DFT results

formula; symmetry; method; electronic specific-heat coefficient γ [mJ/(mol K²)]
MgYNi2Ga2; P-3m1, trigonal; PBEsol+DMFT; 9.990